Simulation summary

We ran r²SCAN+U+rVV10 on MnPtCl6 (space group C2) and found that its total magnetic moment per atom is 0.62 Bohr magnetons per atom.
We ran r²SCAN shifted to the HSE06 gap on Sn₂CaSrO₆ (space group Pmc2₁, No. 26) and found that its n∞ is 1.92, its high-frequency dielectric constant is 3.70, its n at 589 nm is 1.96, its Δn(λ → ∞) is 0.009, its optical anisotropy Δn (589 nm) is 0.009 and its Abbe no. is 33.
We ran r²SCAN+rVV10 with HSE06 band edges on oxygen incorporated on the tellurium sublattice (O_{Te}) in MoTe₂ (space group P-6m2, No. 187) (2g site at (0, 0, 0.4), under growth conditions most favorable to the defect) and found that its E_f(q = 0, EF = E_VBM) is 1.05 eV and its E_f(q = -1, EF = E_VBM) is 2.40 eV.
When GaFePdHf (space group F-43m, No. 216) is calculated with SCAN (remark: not the ground state; doubtful: it includes the strain energy of another functional's geometry), the formation enthalpy is -0.54 eV per atom.
We ran r²SCAN on Sn₃Ge₅C₂ (space group Imm2, No. 44) and found that its lattice parameter a is 3.857 Å, its cell parameter along the b axis is 3.900 Å and its cell parameter along the c axis is 28.17 Å.
We ran optB88-vdW on NiIrGe₂Si₂ (space group R-3m, No. 166) and found that its N(E) within ~0.2 eV of EF is 0.314 states/eV per atom.
When Rh₄Mg₃Sc (space group R-3m, No. 166) is calculated with Meep, on r²SCAN, the contrast for dense lines and spaces on the mask is 94.0 % and the best focus (BF) difference between two pitches on the photomask is 12.6 nm.
We ran r²SCAN with HSE06 band edges on O on As's site in NaCdAs (space group Pnma) (in the growth that favours it most) and found that its E_f(q = +1, EF = E_VBM) is 1.31 eV and its E_f(q = 0, EF = E_VBM) is 1.55 eV.